Calculated properties

ordered Zn0.375Hg0.625Se0.5Te0.5 (No. 8) / Stillinger-Weber (force field) / unit cell volume: 916.9 Å³ / number of atoms in the cell: 32
Mg5ZnS4Te2 (No. 156) / r2SCAN meta-GGA / unit cell volume: 304.6 Å³ / number of atoms in the cell: 12
Ni2Pd4Cu3 (No. 12) / r2SCAN meta-GGA / unit cell volume: 234.5 Å³ / number of formula units Z: 2 / volume per atom: 13.03 Å³
MgTiCuPt (No. 216) / DFT (PBEsol) / unit cell volume (Z = 4): 236.8 Å³
AgHg2GaSe2S2 (No. 42) / DFT-LDA / unit cell volume (Z = 4): 773.1 Å³
Ga2AlPAs2 (I-4m2) / optB88-vdW / unit cell volume: 274.4 Å³ / number of formula units Z: 2
BaScSiF (P4/nmm) / MN15 / unit cell volume: 195.5 Å³ / number of formula units Z: 2 / volume per atom: 24.44 Å³
AgPbOBr (P4/nmm) / HSE06+D3 / unit cell volume: 202.5 Å³ / number of atoms in the cell: 8
LiSr2TiN3 (No. 129) / r2SCAN meta-GGA / unit cell volume: 203.8 Å³ / number of formula units Z: 2 / volume per atom: 14.56 Å³
BaZnGa2Ge (No. 119) / SevenNet-0 (machine-learned potential) / unit cell volume (Z = 2): 231.9 Å³
Zr2ZnAl3 (No. 166) / r2SCAN+rVV10 / unit cell volume (hexagonal axes, Z = 3): 309.1 Å³
alpha-tellurium dioxide (No. 92) / r2SCAN meta-GGA / unit cell volume: 180.5 Å³ / number of atoms in the cell: 12